Q: What does Boltzmann equation in r2SCAN give for CoLa$_2$O$_4$ (P4$_2$/ncm) (temperature: 300, grain: 50)?
A: The mean relative phonon linewidth at room temperature (BTE, r2SCAN) is 5.27 % and the wave-like tunneling fraction of the lattice thermal conductivity at room temperature from the Boltzmann transport equation with r2SCAN is 25.29 %.

Q: What does Boltzmann equation in r2SCAN give for NaGaTe2 (I4/mcm)?
A: The mean relative phonon linewidth at room temperature (BTE, r2SCAN) is 10.11 %.

Task: estimate the Boltzmann equation in r2SCAN result for Cs2GeO3 (P63) (temperature: 300).
Answer: mean relative phonon linewidth at room temperature (BTE, r2SCAN) 38.55 %

Q: What does Boltzmann equation in r2SCAN give for CoZn$_4$S$_5$ (I$\bar{4}$) (temperature: 300)?
A: The mean relative phonon linewidth at room temperature (BTE, r2SCAN) is 1.60 % and the wave-like tunneling fraction of the lattice thermal conductivity at room temperature from the Boltzmann transport equation with r2SCAN is 1.00 %.

Task: estimate the Boltzmann equation in r2SCAN+rVV10 result for Li2Tl2GeTe4 (Ibam) (temperature: 300).
Answer: mean relative phonon linewidth at room temperature (BTE, r2SCAN) 8.78 %

Task: estimate the Boltzmann equation in r2SCAN result for SrHg2F8 (I422).
Answer: mean relative phonon linewidth at room temperature (BTE, r2SCAN) 13.36 %

Task: estimate the Boltzmann equation in r2SCAN result for AlKH$_2$ (Cmcm).
Answer: mean relative phonon linewidth at room temperature (BTE, r2SCAN) 8.11 %

Task: estimate the Boltzmann equation in r2SCAN result for Rb2TeS (Pnma).
Answer: mean relative phonon linewidth at room temperature (BTE, r2SCAN) 3.66 %